Formula  Symmetry  Case  Theory  Result  experiment
Cd3HgSe4  P-43m  -  DFT-PBEsol  crystallographic density D_x 6.240 g/cm3; average nearest-neighbor distance 2.640 angstrom; unit-cell parameter a 6.102 angstrom; average bond length from Hg to its 4 closest atoms 2.658 angstrom; average bond length from Cd to its 4 closest atoms 2.637 angstrom  -
LuHgSI  #59  -  r2SCAN+D4  crystallographic density D_x 6.56 g/cm3; energy relative to competing phases 50 meV/atom  -
HgIn2SiTe4  I-42m  -  r2SCAN+rVV10  crystallographic density D_x 6.58 g/cm3; energy relative to competing phases 168 meV/atom; atomisation energy per atom 2.77 eV atom⁻¹  -
B₂SeS₂  #8  -  r2SCAN+rVV10  crystallographic density D_x 2.17 g/cm3; energy relative to competing phases 24 meV/atom; atomisation energy per atom 4.66 eV atom⁻¹  -
CsNbCl₆ (cesium niobium chloride)  #148  -  r2SCAN+rVV10  crystallographic density D_x 3.23 g/cm3; energy relative to competing phases 7 meV/atom; atomisation energy per atom 3.78 eV atom⁻¹  -
MgTi₄C₂S  #194  -  DFT-r2SCAN  crystallographic density D_x 4.04 g/cm3; energy relative to competing phases 20 meV/atom; atomisation energy per atom 5.81 eV atom⁻¹; density of states at the Fermi level 0.46 per eV per atom  -
EuHfS₃ (europium hafnium sulfide)  #62  -  DFT-r2SCAN  crystallographic density D_x 6.28 g/cm3; energy relative to competing phases -17 meV/atom; atomisation energy per atom 5.57 eV atom⁻¹  -
Rb₂AuBr (rubidium gold bromide)  #225  -  r2SCAN+rVV10  crystallographic density D_x 5.52 g/cm3; atomisation energy per atom 2.83 eV atom⁻¹  -
AgSbI₄  #63  -  r2SCAN+rVV10  crystallographic density D_x 5.42 g/cm3; energy relative to competing phases 53 meV/atom; atomisation energy per atom 2.24 eV atom⁻¹  -
AgCuSe (silver copper selenide)  #63  -  DFT-r2SCAN  crystallographic density D_x 6.62 g/cm3; atomisation energy per atom 3.20 eV atom⁻¹  AgCuSe (eucairite): density 7.7 g/cm³
LaNiSiH  #109  -  DFT-PBE  crystallographic density D_x 6.02 g/cm3; energy relative to competing phases 131 meV/atom; atomisation energy per atom 4.55 eV atom⁻¹; density of states at the Fermi level 0.72 per eV per atom  -
PtIn intermetallic  #191  -  DFT-r2SCAN  crystallographic density D_x 12.54 g/cm3; atomisation energy per atom 4.65 eV atom⁻¹; density of states at the Fermi level 0.24 per eV per atom  -
Cs₃Hg₄F₁₃ (cesium mercury fluoride)  #139  -  DFT-r2SCAN  crystallographic density D_x 6.85 g/cm3; energy relative to competing phases 58 meV/atom; atomisation energy per atom 2.66 eV atom⁻¹; density of states at the Fermi level 0.13 per eV per atom  -
Sc₃Ni₂Al₃Ge (scandium nickel aluminum germanide)  #174  -  DFT-r2SCAN  crystallographic density D_x 4.59 g/cm3; energy relative to competing phases 3 meV/atom; atomisation energy per atom 4.75 eV atom⁻¹; density of states at the Fermi level 0.42 per eV per atom  -
La₄Te₃I  #12  -  DFT-r2SCAN  crystallographic density D_x 5.96 g/cm3; energy relative to competing phases 34 meV/atom; atomisation energy per atom 4.63 eV atom⁻¹; density of states at the Fermi level 0.64 per eV per atom  -
α-BiB₃O₆  -  -  DFT-r2SCAN  crystallographic density D_x 4.93 g/cm3; energy relative to competing phases 12 meV/atom; atomisation energy per atom 6.09 eV atom⁻¹  density 5.01 g/cm³
ThPdGe (thorium palladium germanide)  #186  -  DFT-r2SCAN  crystallographic density D_x 10.47 g/cm3; atomisation energy per atom 5.64 eV atom⁻¹; density of states at the Fermi level 0.14 per eV per atom  -
LaPd₃Be₂ intermetallic  #191  -  DFT-PBEsol  crystallographic density D_x 8.66 g/cm3; density of states at the Fermi level 0.38 per eV per atom  -
Ba2TiReO6  R-3m  -  DFT-r2SCAN  crystallographic density D_x 7.31 g/cm3; energy relative to competing phases 61 meV/atom; atomisation energy per atom 6.15 eV atom⁻¹  -
marcasite-type OsP₂  -  -  DFT-r2SCAN  crystallographic density D_x 9.44 g/cm3; energy relative to competing phases -129 meV/atom; atomisation energy per atom 5.57 eV atom⁻¹  density 9.47 g/cm³ (orthorhombic)
Mo₂Tc₃N₃ (molybdenum technetium nitride)  #187  -  DFT-r2SCAN  crystallographic density D_x 9.95 g/cm3; atomisation energy per atom 5.87 eV atom⁻¹; density of states at the Fermi level 0.52 per eV per atom  -
LiGeReO₆  #149  -  DFT-r2SCAN  crystallographic density D_x 6.01 g/cm3; energy relative to competing phases 219 meV/atom; atomisation energy per atom 5.06 eV atom⁻¹  -
CoNiAl₂ intermetallic  #123  ISPIN = 1  DFT-r2SCAN  crystallographic density D_x 6.19 g/cm3; atomisation energy per atom 4.73 eV atom⁻¹; density of states at the Fermi level 0.49 per eV per atom  -
Th2UPdPt6  I4/mmm  -  r2SCAN+rVV10  crystallographic density D_x 16.88 g/cm3; energy relative to competing phases 4 meV/atom; atomisation energy per atom 7.09 eV atom⁻¹; density of states at the Fermi level 0.29 per eV per atom  -
NaAlSe₂ (sodium aluminum selenide)  #140  -  DFT-r2SCAN  crystallographic density D_x 3.73 g/cm3; energy relative to competing phases 24 meV/atom; atomisation energy per atom 3.64 eV atom⁻¹  -
BaUWO₇ (barium uranium tungsten oxide)  #63  -  DFT-r2SCAN  crystallographic density D_x 7.82 g/cm3; energy relative to competing phases 71 meV/atom; atomisation energy per atom 6.48 eV atom⁻¹  -
Na₂PdP₂ (sodium palladium phosphide)  #63  -  r2SCAN+rVV10  crystallographic density D_x 3.41 g/cm3; atomisation energy per atom 3.28 eV atom⁻¹  -
Ag3Hg2Ga3Se8  P2  -  r2SCAN+rVV10  crystallographic density D_x 6.45 g/cm3; energy relative to competing phases 12 meV/atom; atomisation energy per atom 3.04 eV atom⁻¹  -
ZnNi₄O₅ (zinc nickel oxide)  #87  -  DFT-r2SCAN  crystallographic density D_x 6.89 g/cm3; energy relative to competing phases 25 meV/atom; atomisation energy per atom 4.66 eV atom⁻¹  -
Na₂PdH₂ (sodium palladium hydride)  #139  -  DFT-r2SCAN  crystallographic density D_x 3.64 g/cm3; energy relative to competing phases -45 meV/atom; density of states at the Fermi level 0.07 per eV per atom  -
Te₂Cl  #63  -  r2SCAN+D4  crystallographic density D_x 5.06 g/cm3; energy relative to competing phases 37 meV/atom  Te2Cl (Pnma): density 5.08 g/cm³ (single crystal, X-ray density, X-ray diffraction)
La₄Hf₃O₁₂ (lanthanum hafnium oxide)  #148  -  DFT-r2SCAN  crystallographic density D_x 8.21 g/cm3; energy relative to competing phases 37 meV/atom; atomisation energy per atom 7.42 eV atom⁻¹  -